compound  space group  functional  remark  result
rhombohedral intermetallic Y2Co5Cu2  R-3m, No. 166  r²SCAN  -  M_tot per f.u. 6.4 Bohr magnetons
orthorhombic lanthanum zinc oxide (La4Zn3O9)  Pnma, No. 62  r²SCAN+U  -  magnetic moment per formula unit 0.00 μB
cubic francium rubidium manganese fluoride (FrRbMnF6)  F-43m, No. 216  HSE06  another spin order may be lower  net moment per formula unit 3.00 μB
rhombohedral NiGeO3  R-3, No. 148  r²SCAN+U+rVV10  -  net magnetic moment 0.00 μB per formula unit
MnO  Cmc21  PBEsol  doubtful: it relaxed to a cell whose proportions differ from the given one's by over 8%  total magnetic moment 0.00 μB/formula unit
SrNi2ZnF8  Cmmm  r²SCAN  other calculations of this phase find no net moment  total magnetic moment per formula unit 4.00 μB
monoclinic cobalt silver indium selenide (CoAgInSe3)  Cm, No. 8  revTPSS  not the ground state  total spin moment per formula unit 3.00 μB
cubic intermetallic CuAl  P213, No. 198  r²SCAN  -  M_tot per f.u. 0.00 Bohr magnetons
Sr2Mg3S5  Pmn21  r²SCAN  -  total magnetization 0.00 μB per formula unit
orthorhombic yttrium scandium sulfide (YSc2S4)  Cmmm, No. 65  r²SCAN  -  total spin moment per formula unit 0.00 μB
tetragonal intermetallic Mg2Pd2In  P4/mbm, No. 127  r²SCAN  -  total magnetization 0.00 μB per formula unit
hexagonal zirconium iodide (ZrI3)  P-62c, No. 190  r²SCAN+D4  -  total spin moment 0.00 μB/formula unit
orthorhombic intermetallic Ho5Tl3  Pnma, No. 62  r²SCAN  4f moments left out  magnetic moment per formula unit 0.51 μB
vacancy-ordered double perovskite Cs2TiCl6  -  HSEsol  -  magnetic moment 0.00 μB per formula unit
rhombohedral HfFeNO  R3m, No. 160  LDA  another spin order may be lower  net moment per formula unit 3.0 μB
monoclinic hafnium tin sulfide (Hf5Sn2S12)  P2/m, No. 10  PBE  -  net magnetic moment 0.00 μB per formula unit